Computed values

HSE06 predicts that C12H12CuN10O2 in #14 has a theoretical band gap E_g of 4.1 eV. r²SCAN+rVV10 gives a Ta4N5(001)/NbAs(001) stack a shortest interfacial contact distance of 2.30 Å. PBEsol+DMFT at 600 K with a fixed double counting predicts that CoPdS2 in #47 (double counting: fixed, bands: pbesol, kelvin: 600) has a DMFT magnetic-ion character of the band-edge states (lesser of the two edge values, 0 if there is no gap or a broad band defines it) of 0.00 %. r2SCAN predicts that NbZn3Al3 in #166 has a Re ε_r at 633 nm wavelength of 6.5 and an Im(ε) at 633 nm of 12.